Calculated properties

compound & space group & method & remark & total spin moment [μB per formula unit] \\
\hline
NbMo2Be & P42/mmc & r2SCAN+rVV10 & - & 0.00 \\
calcium nickel iridium nitride (Ca$_{2}$NiIrN$_{2}$) & #47 & DFT-r2SCAN & - & 0.00 \\
neodymium manganese oxide (Nd$_{2}$MnO$_{4}$) & #139 & DFT-PBEsol & another spin order may be lower & 9.07 \\
strontium cobalt manganese oxide (Sr$_{2}$CoMnO$_{5}$) & #123 & DFT-r2SCAN & - & 6.38 \\
Fe-Ga-Al compound Fe$_{3}$GaAl$_{2}$ & #47 & DFT-r2SCAN & - & 0.00 \\
rubidium iron molybdate (RbFeMo$_{2}$O$_{8}$) & #164 & vdW-DF2 & in its own antiferromagnetic order & 0.00 \\
sodium rhodium oxide (Na$_{4}$RhO$_{4}$) & #87 & DFT-PBE & other calculations of this phase find no net moment & 3.00 \\
calcium dysprosium scandium selenide (CaDyScSe$_{4}$) & #62 & DFT-r2SCAN & 4f moments left out & 0.00 \\
erbium chromium fluoride (ErCrF$_{6}$) & #225 & r2SCAN+U & 4f moments left out & 0.00 \\
iron(II) oxide (FeO) & #62 & r2SCAN+U & - & 0.00 \\
MgTi$_{3}$V$_{2}$Si$_{2}$O$_{16}$ & #12 & DFT-PBEsol & - & 0.00 \\
zirconium tin sulfide (ZrSnS$_{3}$) & #148 & r2SCAN+rVV10 & - & 0.00 \\